Calculated properties

[r²SCAN+rVV10] zirconium triiodide (space group P6₃/mcm, No. 193), (10-10) face, I termination above ZrI: tensile surface stress averaged over directions = 0.0 N/m
[r²SCAN] Ho₆Ni₂Sn (space group Immm, No. 71), (011) face, a half layer of Sn termination above Ho: tensile surface stress averaged over directions = 1.1 N/m
[r²SCAN] GeV₄S₈ (space group I-4m2, No. 119), (110) face, 2 S termination above 2 S and 2 V: tensile surface stress averaged over directions = 1.2 N/m
[r²SCAN] SrGa₃(BO₃)₄ (space group R32, No. 155), (01-12) face, a half layer of O termination above GaB, a half layer of O and O: tensile surface stress averaged over directions = 1.8 N/m
[r²SCAN] LaMgFe₂Al₇ (space group Pbam, No. 55), (010) face, Al termination above LaAl₂: tensile surface stress averaged over directions = 0.3 N/m
[r²SCAN] Ba4PtO6 (space group R-3c), (01-12) surface, ending in half a plane of Ba over O (remark: The ionisation energy lies outside the usual range, so it may be wrong): tensile surface stress averaged over directions = 0.8 N/m
[r²SCAN] BiZrO₄ (space group P-1, No. 2), (01-1) face, O termination above O and O: tensile surface stress averaged over directions = 0.3 N/m
[r²SCAN] InTaS₂ (space group P-6m2, No. 187), (0001) face, a half layer of In termination above S: tensile surface stress averaged over directions = -1.0 N/m
[r²SCAN] ZrPd₂Pt₅ (space group I4/mmm, No. 139), (114) face, ZrPd₂Pt₅ termination above ZrPd₂Pt₅: tensile surface stress averaged over directions = 3.7 N/m
[r²SCAN] Ba4Bi3O10 (space group I4/mmm), (105) surface, ending in half a plane of Ba2O over O: tensile surface stress averaged over directions = 0.9 N/m
[r²SCAN] YbRh (space group Pm-3m), (100) surface, ending in half a plane of Rh over Yb: tensile surface stress averaged over directions = -1.1 N/m
[r²SCAN] C15 CaNi2 (space group Fd-3m), (100) surface, ending in half a plane of Ca over 2 Ni: tensile surface stress averaged over directions = 1.4 N/m